Simulation summary

| Crystal | Symmetry | Method | Result |
|---|---|---|---|
| rhombohedral scandium(III) selenide (Sc2Se3) | No. 166 | SevenNet-0+D3(BJ) (machine-learned potential) | conventional cell volume (hexagonal axes, Z = 3) 343.7 Å³ |
| Sc2AlC | P63/mmc | DFT-PBEsol | volume of the unit cell 137.4 Å³; number of atoms in the cell 8 |
| monoclinic Nb5In2 | No. 12 | r2SCAN+rVV10 | volume of the unit cell (Z = 2) 263.5 Å³ |
| tetragonal GdLu2H3O3 | No. 119 | DFT-r2SCAN | conventional cell volume 213.1 Å³; number of formula units Z 2 |
| tetragonal ordered RhIn0.2Al0.8 | No. 123 | DFT-r2SCAN | unit-cell volume 138.7 Å³; number of atoms in the cell 10; volume per atom 13.87 Å³ |
| tetragonal Y3Pd2Al | No. 123 | SG4 | cell volume (Z = 1) 129.5 Å³ |
| orthorhombic Po2O3(CO3) | No. 36 | r2SCAN+rVV10 | conventional cell volume (36 atoms) 501.1 Å³ |
| cubic Na3LiCa4Tl4Sn4 | No. 215 | PET-MAD-S 1.6 (machine-learned potential) | conventional cell volume 430.9 Å³; number of formula units Z 1 |
| tetragonal Ba2ZrHfO6 | No. 123 | MACE-MPA-0 (machine-learned potential) | unit cell volume 151.5 Å³; number of atoms in the cell 10 |
| YCoC2 | Amm2 | PET-OMAD-S (machine-learned potential) | cell volume (Z = 2) 93.14 Å³ |
| cubic Nb3As | No. 223 | DFT-r2SCAN | unit-cell volume 134.6 Å³; number of formula units Z 2; volume per atom 16.83 Å³ |
| tetragonal CsAgO | No. 139 | DFT-r2SCAN | volume of the unit cell (24 atoms) 651.8 Å³ |
| rhombohedral ZnPtO3 | No. 148 | DFT-HSE06 | unit cell volume (hexagonal axes, 30 atoms) 325.2 Å³ |
| rhombohedral Ti2InN | No. 160 | PET-OMat-S (machine-learned potential) | unit cell volume (hexagonal axes, Z = 3) 175.3 Å³ |
| Tc2SeS3 | P-1 | r2SCAN+rVV10 | cell volume V 226.6 Å³; number of atoms in the cell 12 |
| cubic NbRu2Cu | No. 225 | DFT-PBEsol | volume of the conventional unit cell 222.9 Å³; number of formula units Z 4; volume per atom 13.93 Å³ |